rhombohedral europium oxyfluoride was studied in PBEsol, where its unit cell volume (hexagonal axes) equals 248.7 Å³ and its number of atoms in the cell equals 18. KMn4F13 (potassium manganese fluoride) (I-4) was studied in PBE+U, where its cell volume equals 466.6 Å³ and its number of formula units Z equals 2. Within SCAN+rVV10, Pb2In2STe4 (P-3m1) is found to have a unit cell volume of 277.5 Å³, a number of formula units Z of 1 and a volume per atom of 30.84 Å³. Within r²SCAN+D3(BJ), Ti4S5Se2Te (P3m1) is found to have a cell volume V of 251.4 Å³ and a number of atoms in the cell of 12. Hf2Rh4Pt2B (I4/mmm) was studied in r2SCAN, where its conventional cell volume equals 261.2 Å³, its number of atoms in the cell equals 18 and its volume per atom equals 14.51 Å³. Within r²SCAN+rVV10, Na(BF4)2 (C2/m) is found to have a unit cell volume of 265.8 Å³, a number of atoms in the cell of 22 and a volume per atom of 12.08 Å³. Within r2SCAN, intermetallic CaIrIn4 (Pmma) is found to have a unit cell volume of 278.0 Å³ and a number of formula units Z of 2. intermetallic FeCo2 (R3m) was studied in EAM (force field), where its unit cell volume (hexagonal axes) equals 216.6 Å³ and its number of atoms in the cell equals 18. AlBAs2 (R3m) was studied in PBEsol, where its volume of the unit cell (hexagonal axes) equals 218.1 Å³ and its number of formula units Z equals 3. AlTi4S8 (aluminum titanium sulfide) (F-43m) was studied in r2SCAN, where its unit cell volume (Z = 4) equals 998.9 Å³. intermetallic AuAg4 (I4/mmm) was studied in HSE12s, where its unit-cell volume (10 atoms) equals 177.7 Å³. Within r²SCAN+SOC, WV4Al (F-43m) is found to have a unit cell volume (24 atoms) of 335.7 Å³. Fe5Zn3Cr4O16 (iron zinc chromium oxide) (C222) was studied in PBE+U, where its volume of the conventional unit cell equals 618.8 Å³, its number of atoms in the cell equals 56 and its volume per atom equals 11.05 Å³. Within OFR2, LaAuSn (P63/mmc) is found to have a unit cell volume of 156.4 Å³ and a number of formula units Z of 2. CuAlSSe (Cc) was studied in SevenNet-0 (machine-learned potential), where its conventional cell volume equals 325.8 Å³ and its number of atoms in the cell equals 16. Within PBEsol, intermetallic NbRu2Ti (Fm-3m) is found to have a conventional cell volume (16 atoms) of 236.8 Å³. ordered Ga0.5Al0.5N (I4_1/amd) was studied in MACE-MPA-0 (machine-learned potential), where its conventional cell volume (16 atoms) equals 144.9 Å³ and its volume per atom equals 9.055 Å³. Ga2Se3 (gallium(III) selenide) (Cm) was studied in r2SCAN, where its conventional cell volume equals 557.4 Å³ and its number of formula units Z equals 4. antiperovskite lithium oxybromide (Pm-3m) was studied in PBE, where its cell volume equals 63.40 Å³, its number of formula units Z equals 1 and its volume per atom equals 12.68 Å³. Within r2SCAN, intermetallic CaAg6Sn2 (P4/mmm) is found to have a volume of the conventional unit cell (Z = 1) of 193.2 Å³. IrGe2 (P2/m) was studied in r2SCAN, where its unit cell volume (Z = 3) equals 151.3 Å³. Within MS0, La3YIn4S12 (lanthanum yttrium indium sulfide) (Pm) is found to have a cell volume V (Z = 1) of 467.0 Å³. Ti6N6TeS2 (P-31m) was studied in PBEsol, where its cell volume (Z = 1) equals 188.5 Å³ and its volume per atom equals 12.57 Å³. Ge3Te4 (R-3m) was studied in rev-vdW-DF2, where its volume of the unit cell (hexagonal axes) equals 580.7 Å³, its number of atoms in the cell equals 21 and its volume per atom equals 27.65 Å³.